Computed values

Crystal, Space group, System, Theory, Remark, Result
Nb2Pd3Se8, Pbam, "Ce on Pd's site, site 4g at 0.14 0.28 0", r²SCAN with HSE06 band edges, further charges may be stable, "ZPL (e⁻ capture at q = +2) 0.78 eV; Franck–Condon shift for electron capture at charge +2 0.18 eV; avg. phonon energy (e⁻ capture at q = +2) 13 meV; S (Huang–Rhys, lower bound) for e⁻ capture at q = +2 13.1; classical barrier for nonradiative electron capture in the +2 charge state 0.52 eV; luminescence peak if a centre of charge +2 captures an electron radiatively 0.60 eV"
CaSr₂BN₃, "P4/mmm, no. 123", -, r²SCAN, without LO-TO splitting, maximum zone-center phonon frequency (no LO-TO splitting) 1712 cm^-1
NiPt4Cu, P4/mmm, -, r²SCAN+SOC, -, mL(Cu) with spins along the c direction -0.004 μ_B; orbital magnetic moment of copper with spins along the a axis -0.003 μ_B
PbPo(100) with a RuAl(100) overlayer, -, -, r²SCAN+rVV10, -, minimum atom–atom distance between film and substrate 2.66 angstrom; interface dipole Δ 0.37 eV
Zn₂SrBaO₂Se₂, "P3m1, no. 156", -, r²SCAN, -, nearest-neighbour Zn–O distance 1.89 angstrom; nearest-neighbour Sr–O distance 2.45 angstrom; nearest-neighbour Ba–O distance 2.51 angstrom; nearest-neighbour Zn–Se distance 2.53 angstrom
RuGe(110)/In₂O₃(110) heterojunction, -, -, r²SCAN+rVV10 with HSE06 band edges, -, Ev(RuGe) - Ev(In₂O₃) 2.79 eV; Ec(RuGe) - Ec(In₂O₃) 0.74 eV
InCu₄Ca, "F4̄3m, no. 216", -, r²SCAN, -, density ρ 7.33 g/cm^3; signed distance to the hull of all other phases (positive above) 18 meV atom⁻¹; E_coh 3.53 eV atom⁻¹; Fermi-level density of states 0.43 per eV per atom
Ga₂Au₈Cu, "C2/m, no. 12", -, r²SCAN, -, interband ε2 at 0.5 eV 72; interband ε2 at 0.75 eV 53; interband ε2 at 1 eV 34; interband ε2 at 1.25 eV 28; interband ε2 at 1.5 eV 21; interband ε2 at 2 eV 14
CdSe, P63/m, -, r²SCAN+rVV10, -, averaged Cd self-IFC 87 N/m; averaged Se self-IFC 110 N/m
PtBaTe, "P6̄m2, no. 187", -, r²SCAN+rVV10, -, Drude plasma energy ħΩ_p 1.39 eV; square root of the mean-square Fermi velocity 6.50 ×10⁵ m/s; product of resistivity and mean free path 176 ×10⁻¹⁶ Ω m²; minimum plasma energy ħω_p 0.60 eV; largest principal plasma frequency 1.65 eV; product of resistivity and electron mean free path along the most favourable axis 128 ×10⁻¹⁶ Ω m²
CuNpPO, "P4/nmm, no. 129", "(100) facet, film thickness 3.7 Å", optPBE-vdW, -, E_vac − EF 4.23 eV
AlMn₂O₄, "Pnma, no. 62", -, HSE06, -, largest unsigned sphere-projected magnetic moment among manganese sites 4.22 μ_B
FrPbBi, Imm2, -, r²SCAN+rVV10, -, ΔE_hull 0.0 meV atom⁻¹; density ρ 8.13 g/cm^3; formation energy with SOC -0.403 eV atom⁻¹
InHfCu₂, "P6₃/mmc, no. 194", -, r²SCAN, -, interband ε2 at 0.5 eV 16; interband ε2 at 0.75 eV 17; interband ε2 at 1 eV 20; interband ε2 at 1.25 eV 22; interband ε2 at 1.5 eV 22; interband ε2 at 2 eV 26
IrPdTe₄, "P2/m, no. 10", -, r²SCAN+rVV10, -, elastic constant C44 31.8 GPa; elastic constant C55 29.5 GPa; elastic constant C66 26.9 GPa; elastic constant C15 -5.8 GPa; elastic constant C25 6.5 GPa; elastic constant C35 -25.4 GPa
TiCoSi, Pnma, -, r²SCAN, -, max. atomic moment 0.67 μ_B; magnetization 0.25 T; abs((N_↑ − N_↓)/(N_↑ + N_↓)) at EF 16 %; energy advantage of parallel spin alignment over the best alternative arrangement 14 meV per magnetic atom